Crystal  Symmetry  Case  expt.  Theory  Remark  Result
R-3m GeSb2Te4(0001) on Fm-3m Cs2TeCl6(111)  -  -  -  r²SCAN+rVV10 with HSE06 band edges  -  Ev(GeSb2Te4) - Ev(Cs2TeCl6) 2.05 eV
ClP5Sr8  I-4  -  -  r²SCAN+rVV10  -  average volume per atom 28.1 Å³/atom
CrVO3  R3c  at 300 K  -  r²SCAN+U  -  median mean free path of heat-carrying phonons 63 nm; median velocity of the phonons responsible for heat conduction 4.3 km s⁻¹; median relaxation time of heat-carrying phonons 12 ps
RbLiZn3O4  Cm  -  -  r²SCAN shifted to the HSE06 gap  -  n∞ 1.85; high-frequency dielectric constant ε∞ 3.43; index of refraction at 589 nm 1.90; double refraction at long wavelengths 0.039; optical birefringence at 589 nm 0.047; Abbe's number 23
In5IrPu  P4/mmm  -  -  DFT (r2SCAN)  -  minimum iridium–indium bond distance d_min 2.76 angstrom; shortest In–In distance 2.97 angstrom; minimum plutonium–indium bond distance d_min 3.25 angstrom
AsPd8S2  C2/m  -  -  DFT (r2SCAN)  -  electron occupation of the 3p subshell per sulfur atom 4.3; sulfur 3p band centre (filled states only, Fermi level at zero) -5.94 eV
At3CsEu  Cmcm  -  -  r²SCAN+rVV10  -  minimum europium–astatine bond distance d_min 3.29 angstrom; minimum cesium–astatine bond distance d_min 3.91 angstrom
C14 MgZn2  -  -  -  DFT (r2SCAN)  -  average Mg vibrational frequency ωav 195 1/cm; average Zn vibrational frequency ωav 137 1/cm
Br4CeRa  C2/c  -  -  hybrid DFT (HSE06)  -  calculated bandgap 0.93 eV
Al2CO (aluminum monoxycarbide)  Pna21  -  -  DFT (r2SCAN)  -  NLO coefficient d_powder 1.52 pm/V; largest nonlinear optical coefficient d with fundamental and second harmonic polarised in the same direction 3.04 pm/V; Miller coefficient 0.025 pm/V
I4K2RbTl  P2/m  -  -  hybrid DFT (HSE06)  -  calculated lowest direct bandgap 4.30 eV; bandgap calculated with spin–orbit coupling (SOC) 3.87 eV; calculated lowest direct bandgap including spin-orbit interaction 3.90 eV
BLa3N2O3  Pnma  N_O defect, site 4c at 0.4 0.25 0.42  -  r²SCAN with HSE06 band edges  -  number of singly occupied orbitals in the 0 charge state 1; number of singly occupied orbitals in the -1 charge state 0.00
In5Se6Sn  Cm  middle pair  -  DFT (PBEsol)  -  mean density of states in a window of roughly ±0.4 eV centred on EF 0.110 states/eV per atom
CrCo5Al6  Cmmm  -  -  r²SCAN with spin–orbit coupling  -  μ₀M_spin 0.33 T
CSe4Y5  I4/m  -  -  DFT (r2SCAN)  -  real dielectric function ε1(633 nm) 1.1; absorptive part ε2 of the complex permittivity for 633 nm light 2.5
Ba2Pd6AlB  C2/m  neutral Ba vacancy, 30-atom cell, from the pure elements  -  PET-MAD-S 1.6 (machine-learned potential)  -  E_f 3.75 eV
Bi2K2Pd  Cmcm  -  -  hybrid DFT (HSE06)  -  calculated bandgap 0.68 eV
C10H14CoN8O2  P-1  -  -  r²SCAN+rVV10  -  elastic tensor component C44 4.6 GPa; elastic tensor component C55 12.5 GPa; elastic tensor component C66 6.6 GPa; elastic tensor component C14 3.5 GPa; elastic tensor component C15 0.5 GPa; elastic tensor component C16 -3.5 GPa
Al3PdRh2  P4/mmm  -  -  DFT (r2SCAN)  -  imaginary part of the dielectric constant due to interband transitions at 0.5 eV 42; imaginary part of the dielectric constant due to interband transitions at 0.75 eV 41; imaginary part of the dielectric constant due to interband transitions at 1 eV 32; imaginary part of the dielectric constant due to interband transitions at 1.25 eV 17; imaginary part of the dielectric constant due to interband transitions at 1.5 eV 13; imaginary part of the dielectric constant due to interband transitions at 2 eV 10
YScO3 (yttrium scandate)  R32  -  YScO3 (phase not stated): band gap 5.8 eV (film, co-sputtered on Ge)  optB88-vdW  -  calculated bandgap 4.39 eV
CdSb2  I4122  free carriers (electrons)  -  r²SCAN with spin–orbit coupling  The undoped crystal's own electrons and holes change the coefficient by 10 μV/K or more up to 10¹⁸ per cm³ at 300 K, up to 10¹⁹ at 600 K and up to 10¹⁹ at 900 K, and the second set's often at heavier doping and lower temperature too. Those values hang on the gap, and on giving electrons and holes the same relaxation time. r2SCAN usually makes a gap too narrow. HSE06 gives these bands a gap of 0.34 eV  (PF/τ)_max (300 K, abs(S) ≥ 100 μV/K) 1.9 ×10¹⁰ W/(m K² s); (PF/τ)_max (600 K, abs(S) ≥ 100 μV/K) 9.0 ×10¹⁰ W/(m K² s); (PF/τ)_max (900 K, abs(S) ≥ 100 μV/K) 19 ×10¹⁰ W/(m K² s)
La3ZrSb5  P63/mcm  (0001) surface, ending in ZrSb2 over La3Sb3  -  r²SCAN+rVV10  -  E_vac − EF 3.76 eV
CoMn2Zn  P4/mmm  -  -  the RPA on formation and cohesion (on r²SCAN's orbitals)  -  E_coh (RPA) 2.67 eV atom⁻¹
CaO6PdU  P-31c  -  -  DFT (r2SCAN)  -  minimum palladium–oxygen bond distance d_min 2.01 angstrom; minimum uranium–oxygen bond distance d_min 2.08 angstrom; minimum calcium–oxygen bond distance d_min 2.37 angstrom
Mn2ZrAl  Fm-3m  -  -  DFT (r2SCAN)  -  electron occupation of the 3d subshell per manganese atom 5.7; manganese 3d band centre (filled states only, Fermi level at zero) -2.46 eV; electron occupation of the 4d subshell per zirconium atom 3.4; zirconium 4d band centre (filled states only, Fermi level at zero) -1.91 eV; electron occupation of the 3p subshell per aluminum atom 2.7; aluminum 3p band centre (filled states only, Fermi level at zero) -2.74 eV
InVF4  C2/c  (111) surface, ending in F over F, F, F and In2V2, from the bulk band edges  -  r²SCAN+U  -  surface ionisation energy 5.56 eV
GePPt5  P4/mmm  -  -  DFT (PBEsol)  -  heat of formation -0.33 eV atom⁻¹
C32H26CrN6S8  P-1  -  -  r²SCAN+rVV10  -  average volume of nitrogen atoms by Bader partitioning 16.1 Å³; average volume of hydrogen atoms by Bader partitioning 6.5 Å³; average volume of chromium atoms by Bader partitioning 7.7 Å³; average volume of carbon atoms by Bader partitioning 10.7 Å³; average volume of sulfur atoms by Bader partitioning 28.7 Å³
CoMoP2  P63/mmc  -  -  DFT (r2SCAN)  -  relative increase in electrical resistivity with temperature at 300 K 0.39 % per K; specific electrical resistance at 77 K 3.4 μΩ cm; resistivity of a 8 nm nanowire along the most favorable of the three axes at 300 K 31 μΩ cm; current-weighted electron mean free path at 300 K 5.0 nm; Drude lifetime τD at T = 300 K 9.1 fs; electronic thermal conductivity κe at 300 K estimated using the Wiedemann-Franz law 27 W m-1 K-1
C10H14Cu2N4O8  P-1  -  -  r²SCAN+rVV10 shifted to the HSE06 gap  -  lowest photon energy with direct absorption coefficient α_dir ≥ 1 μm⁻¹ 4.13 eV; calculated absorption onset relative to the band gap 0.04 eV; lowest photon energy with direct absorption coefficient α_dir ≥ 10 μm⁻¹ 4.14 eV; 589 nm absorption coefficient due to k-conserving transitions 0.00 per μm; ideal solar cell efficiency η (thickness L = 0.5 μm, direct absorption) 0.0 %
Hf2S  P-3m1  -  -  r²SCAN+SOC  -  average volume per atom 19.3 Å³/atom
Y6PdSi2  P-62m  -  -  DFT (r2SCAN)  -  elastic tensor component C11 103 GPa; elastic tensor component C12 51.3 GPa; elastic tensor component C13 50.7 GPa; elastic tensor component C33 95.0 GPa; elastic tensor component C44 44.1 GPa